{"formula": "Sm-Pd-Al compound SmPd2Al3", "sg": "P6/mmm", "xc": "r²SCAN", "unit-cell volume [Å³]": 106.7, "number of formula units Z": 1}
{"formula": "Ti2N2Se", "sg": "P-3m1", "xc": "vdW-DF2", "unit-cell volume (5 atoms) [Å³]": 70.06}
{"formula": "barium lead chloride (BaPbCl4)", "sg": "P4/mmm", "xc": "PBEsol", "unit-cell volume (Z = 1) [Å³]": 177.3}
{"formula": "ordered GeS0.5Se0.5", "sg": "P4/mmm", "xc": "PET-OMAD-S (machine-learned potential)", "unit-cell volume (4 atoms) [Å³]": 81.13, "volume per atom [Å³]": 20.28}
{"formula": "potassium tungsten bromide (KWBr6)", "sg": "Cm", "xc": "r²SCAN", "unit-cell volume [Å³]": 563.5, "number of atoms in the cell": 16}
{"formula": "BaAlAgGe2", "sg": "I-4m2", "xc": "r²SCAN", "unit-cell volume (10 atoms) [Å³]": 226.8}
{"formula": "GeSi3O7", "sg": "P3_2", "xc": "HSE06", "unit-cell volume [Å³]": 443.5, "number of formula units Z": 3}
{"formula": "Co3C", "sg": "Pnma", "xc": "r²SCAN", "unit-cell volume [Å³]": 144.3, "number of formula units Z": 4}
{"formula": "barium titanium oxide (Ba2TiO4)", "sg": "Fmm2", "xc": "r²SCAN", "unit-cell volume [Å³]": 430.6, "number of formula units Z": 4}
{"formula": "sodium magnesium selenide (Na2MgSe2)", "sg": "C2/m", "xc": "HSE06", "unit-cell volume (20 atoms) [Å³]": 515.2, "volume per atom [Å³]": 25.76}
{"formula": "Cs2CdS2O6", "sg": "R-3m", "xc": "LDA", "unit-cell volume (hexagonal axes, Z = 3) [Å³]": 541.1, "volume per atom [Å³]": 16.40}
{"formula": "gadolinium copper lead selenide (GdCuPbSe3)", "sg": "Pnma", "xc": "PBE+U", "unit-cell volume (24 atoms) [Å³]": 605.5}